Calculated properties

## In5Ba6 (Immm, orthorhombic)
r²SCAN results
maximum ρλ over the transport axes: 104 ×10⁻¹⁶ Ω m²
degree of spin polarization of the current: -71 %